Calculated properties

Formula & Space group & Method & Result & expt. \\
\hline
Zr2TiN & Immm & PBEsol+DMFT & γ 8.008 mJ/(mol K²) & - \\
CaCu$_{4}$Al$_{8}$ & I4/mmm & DFT (r2SCAN) & constant-volume heat capacity at 50 K 49 J/(mol K); constant-volume heat capacity at 100 K 157 J/(mol K); constant-volume heat capacity at 200 K 260 J/(mol K); constant-volume heat capacity at 298 K 292 J/(mol K); constant-volume heat capacity at 600 K 316 J/(mol K); constant-volume heat capacity at 1000 K 321 J/(mol K) & - \\
MnCoIrAl & F$\bar{4}$3m & DFT (r2SCAN) & E$_{hull}$ 21 meV per atom; crystal binding energy relative to isolated atoms 5.26 eV per atom; N(E$_{F}$) 0.30 per eV per atom; unenhanced Sommerfeld coefficient γ 2.80 mJ/(mol K²); density ρ 10.63 g/cm^3; ΔH$_{f}$ (incl. SOC) -0.584 eV per atom & - \\
La$_{3}$Ru$_{4}$Si$_{12}$ & Cmce & DFT (r2SCAN) & E$_{hull}$ 65 meV per atom; crystal binding energy relative to isolated atoms 5.51 eV per atom; N(E$_{F}$) 0.24 per eV per atom; unenhanced Sommerfeld coefficient γ 10.8 mJ/(mol K²); density ρ 5.96 g/cm^3 & - \\
ScPd$_{4}$Au$_{4}$ & I4/mmm & DFT (r2SCAN) & E$_{hull}$ 7 meV per atom; crystal binding energy relative to isolated atoms 4.25 eV per atom; N(E$_{F}$) 0.33 per eV per atom; unenhanced Sommerfeld coefficient γ 7.11 mJ/(mol K²); density ρ 14.17 g/cm^3; ΔH$_{f}$ (incl. SOC) -0.470 eV per atom & - \\
CdO & Fm-3m & DFT (r2SCAN) & vibrational entropy at 50 K 4.6 J/(mol K); vibrational entropy at 100 K 16.6 J/(mol K); vibrational entropy at 200 K 39.0 J/(mol K); vibrational entropy at 298 K 55.8 J/(mol K); vibrational entropy at 600 K 88.4 J/(mol K); vibrational entropy at 1000 K 113.4 J/(mol K) & standard entropy = 54.8 J/(mol K) (fcc, 298 K) \\
YPdAs2 & I4/mmm & DFT (r2SCAN) & E$_{hull}$ 144 meV per atom; crystal binding energy relative to isolated atoms 4.43 eV per atom; N(E$_{F}$) 0.64 per eV per atom; unenhanced Sommerfeld coefficient γ 6.00 mJ/(mol K²); density ρ 7.27 g/cm^3 & - \\
Ba$_{3}$InZr$_{2}$O$_{9}$ & P$\bar{3}$m1 & DFT (r2SCAN) & E$_{hull}$ 45 meV per atom; crystal binding energy relative to isolated atoms 6.10 eV per atom; N(E$_{F}$) 0.49 per eV per atom; unenhanced Sommerfeld coefficient γ 17.1 mJ/(mol K²); density ρ 6.27 g/cm^3 & - \\